{"formula": "SrPd4Ag8", "sg": "I4/mmm", "xc": "r2SCAN", "mean atomic volume [Å³/atom]": 18.3}
{"formula": "K2Hg3Cd3Po4Te3", "sg": "P3", "xc": "r2SCAN+rVV10", "D_calc [g/cm3]": 7.17, "signed distance to the hull of all other phases (positive above) [meV per atom]": 27, "cohesive energy (E_coh) [eV/atom]": 2.14}
{"formula": "Ni₃InTe₂", "sg": "I4/mmm, No. 139", "xc": "r2SCAN", "reflectance at 450 nm [%]": 53, "reflectance at 550 nm [%]": 55, "reflectance at 633 nm [%]": 54, "reflectance at 650 nm [%]": 54}
{"formula": "K₂RuBr₂F₄", "sg": "C2/m, No. 12", "xc": "HSE06", "theoretical VBM–CBM gap [eV]": 1.84}
{"formula": "ordered In₀.₂Ga₀.₈P", "sg": "I4̄m2, No. 119", "xc": "SevenNet-l3i5 (machine-learned potential)", "lowest q = 0 optical phonon frequency ν_opt (minus sign if imaginary) [1/cm]": 62.22}
{"formula": "V₃Te₄", "sg": "C2/m, No. 12", "case": "manganese dissolved at low concentration", "xc": "r2SCAN", "remark": "it replaces V", "E_sol at the solubility limit [eV]": 0.05, "ΔV [Å³ per solute atom]": 3.2, "solute magnetic moment [μ_B]": 4.2}
{"formula": "ordered PbSi₁.₅Ge₀.₅C₂", "sg": "I4̄m2, No. 119", "xc": "r2SCAN", "DOS near EF (about ±0.2 eV) [states/eV per atom]": 0.075}
{"formula": "Mg₉In₂Al", "sg": "P4/mmm, No. 123", "xc": "r2SCAN", "ρλ along the worst axis [×10⁻¹⁶ Ω m²]": 11.0}